Computed values

We ran LDA (VWN) on MnS2 (manganese disulphide) (R-3m) (remark: other calculations of this phase find no net moment) and found that its net moment per formula unit is 2.70 μB.
When MnFe2Ni (P3m1) is calculated with HSE12s (remark: another spin order may be lower), the net moment per formula unit is 11.33 μB.
We ran r2SCAN on Ca2CoIr3Ge4 (P-4m2) and found that its net moment per formula unit is 0.00 μB.
We ran r²SCAN+rVV10 on MoB2O6 (Cm) and found that its net moment per formula unit is 0.00 μB.
We ran r²SCAN+D4 on SbCl2F (Ama2) and found that its net moment per formula unit is 0.00 μB.
When SrCoTeO6 (P312) is calculated with r²SCAN+U (remark: the magnetic order is undecided), the net moment per formula unit is 0.00 μB.
We ran r²SCAN+rVV10 on Zr(HPO4)F2 (C2/m) and found that its net moment per formula unit is 0.00 μB.
We ran r²SCAN+U on Ag3Co2F7 (Fmm2) and found that its net moment per formula unit is 0.00 μB.